{"compound": "Ti₂MoPt", "space_group": "Fm3̄m", "method": "DFT (r2SCAN)", "Ti 3d partial density of states at the Fermi level per eV per Ti atom": 0.36, "Mo 4d partial density of states at the Fermi level per eV per Mo atom": 0.22, "Pt 5d partial density of states at the Fermi level per eV per Pt atom": 0.20}
{"compound": "Mo0.25W0.75Se2 on WSi2N4", "method": "r2SCAN+rVV10", "areal binding energy [meV/Å^2]": 19.3, "interlayer separation [Å]": 3.41, "interface dipole energy [eV]": 0.134}
{"compound": "YWN₃", "space_group": "Cmcm", "system": "T/K = 300", "method": "DFT (r2SCAN)", "lattice thermal conductivity (kL) [W/mK]": 15, "isotopically pure lattice thermal conductivity [W/mK]": 15, "lattice thermal conductivity at a grain size of 100 nm [W/mK]": 8.9, "phononic thermal diffusivity [mm²/s]": 6.8, "ρc_v [MJ/(m³ K)]": 2.23, "heat-capacity-weighted relative anharmonic linewidth (% of phonon frequency)": 1.3}
{"compound": "Rh₂Te₂IBr", "space_group": "Cm", "method": "r2SCAN+rVV10 shifted to the HSE06 gap", "static refractive index n(0)": 3.45, "clamped-ion dielectric permittivity ε(∞)": 11.9, "589 nm refractive index": 4.46, "optical anisotropy Δn in the long-wavelength limit": 0.486, "refractive-index anisotropy at 589 nm": 1.171, "E_onset (direct absorption, α = 1/μm) [eV]": 1.43}
{"compound": "CsAuPaTe₃", "space_group": "Cmcm", "method": "r2SCAN+rVV10", "largest spin magnetic moment in an atom-centered sphere [μ_B]": 1.08}
{"compound": "non-crystalline (Al₂O₃)₀.₅₄₉(Y₂O₃)₀.₂₂₁(SrO)₀.₂₃", "method": "r2SCAN+rVV10", "remark": "a learned potential made the glass", "mass density ρm [g/cc]": 3.85}
{"compound": "CsDySiS₄", "space_group": "P2₁2₁2₁", "method": "r2SCAN+rVV10", "average QTAIM charge of Cs [e]": 0.84, "average QTAIM charge of Dy [e]": 1.99, "average QTAIM charge of Si [e]": 2.71, "average QTAIM charge of S [e]": -1.38}
{"compound": "Sr2Ca(PO4)2", "space_group": "R-3m", "method": "DFT (r2SCAN)", "nearest-neighbour P–O distance [Å]": 1.52, "nearest-neighbour Sr–O distance [Å]": 2.36, "nearest-neighbour Ca–O distance [Å]": 2.50}
{"compound": "Pd₇In", "space_group": "I4/mmm", "method": "MACE-MPA-0 (machine-learned potential)", "bulk modulus B [GPa]": 140}
{"compound": "CrFe5Al4", "space_group": "P4/mmm", "method": "PET-OMat-S (machine-learned potential)", "modulus of rigidity (Hill average) [GPa]": 96.17, "Hill-averaged Young's modulus [GPa]": 244.6, "elastic tensor component C11 [GPa]": 258.5, "elastic tensor component C12 [GPa]": 144.3, "elastic tensor component C13 [GPa]": 137.3, "elastic tensor component C33 [GPa]": 253.6}
{"compound": "HfS0.741Se1.259", "space_group": "P-3m1", "system": "random alloy", "method": "r2SCAN+rVV10", "mean first-shell distance R for Hf–S pairs [Å]": 2.54, "mean first-shell distance R for Hf–Se pairs [Å]": 2.67}
{"compound": "Ac₂HfN₂Te₂", "space_group": "I4/mmm", "method": "WC", "calculated direct band gap [eV]": 0.705}
{"compound": "La₂ZnPtO₆", "space_group": "P2₁/c", "system": "Pt_Zn, Δμ at the growth limit of lowest defect ΔHf", "method": "r2SCAN with HSE06 band edges", "remark": "further charges may be stable", "defect formation energy ΔHD,q (q = +2, EF = EV) [eV]": -1.74, "defect formation energy ΔHD,q (q = 0, EF = EV) [eV]": 2.18, "defect formation energy ΔHD,q (q = -1, EF = EV) [eV]": 4.94}
{"compound": "DyMoO₄F", "space_group": "P2₁/c", "method": "hybrid DFT (HSE06)", "clamped-ion dielectric permittivity ε(∞)": 3.34, "refr. index": 1.83, "linear birefringence": 0.046, "sub-gap reflectivity R": 0.086, "electronic polarizability [Å³ per formula unit]": 10.2}
{"compound": "K₅AuO₂", "space_group": "Cmcm", "method": "r2SCAN+rVV10", "convex hull distance ΔE_hull [meV per atom]": 85, "cohesive energy of the solid [eV per atom]": 2.66, "crystallographic density Dx [g/cc]": 3.17, "formation energy E_f calculated with spin–orbit coupling (SOC) [eV per atom]": -0.877}
{"compound": "NbPd6Cu", "space_group": "Amm2", "system": "+1% biaxial strain in the (010) plane", "method": "DFT (r2SCAN)", "a [Å]": 7.818, "lattice parameter b [Å]": 5.479, "cell parameter along the c axis [Å]": 16.73, "crystallographic density Dx [g/cc]": 11.05, "mean nearest-neighbor separation [Å]": 2.721, "shortest Pd–neighbor distance in the first coordination shell [Å]": 2.684}
{"compound": "SnTe₂Se", "space_group": "Cmcm", "method": "hybrid DFT (HSE06)", "calculated E_gap [eV]": 0.00}
{"compound": "RaBiBS₄", "space_group": "C2/m", "method": "r2SCAN+rVV10", "average Bader volume per Ra atom [Å^3]": 30.2, "average Bader volume per Bi atom [Å^3]": 24.7, "average Bader volume per B atom [Å^3]": 4.0, "average Bader volume per S atom [Å^3]": 30.3}
{"compound": "AgBi2O4", "space_group": "P4/ncc", "method": "DFT (r2SCAN)", "m* of holes parallel to the (001) plane [m₀]": 5.4, "hole mass parallel to the c-axis [m₀]": 4.3}
{"compound": "CuZn₂F₈", "space_group": "C2/m", "method": "DFT (r2SCAN)", "plasma energy [eV]": 1.60, "rms electron group velocity at EF [×10⁵ m/s]": 2.33, "ρλ [×10⁻¹⁶ Ω m²]": 46.3, "ħω_p,min [eV]": 0.38, "ωp,max [eV]": 2.24, "product of resistivity and electron mean free path along the most favourable axis [×10⁻¹⁶ Ω m²]": 25.1}
{"compound": "Pb3(SeO3)2Cl2", "space_group": "C2/c", "method": "DFT (r2SCAN)", "hole effective mass along a direction 18° from [101] [m₀]": 0.70, "hole effective mass along a direction 20° from [101̄] [m₀]": 1.1, "effective mass of holes in the b direction [m₀]": 3.9}
{"compound": "Ag₂FeSnSe₄", "space_group": "Pmn2₁", "method": "r2SCAN+rVV10", "total magnetic moment per atom [μB/atom]": 0.00}
{"compound": "Hf6CoAl2", "space_group": "P-62m", "method": "DFT (r2SCAN)", "avg. Im ε_inter for λ from 800 to 2500 nm": 28}
{"compound": "BaAu2Ge", "space_group": "I-4m2", "method": "DFT (r2SCAN)", "nearest-neighbour Au–Ge distance [Å]": 2.55, "nearest-neighbour Ba–Ge distance [Å]": 3.38}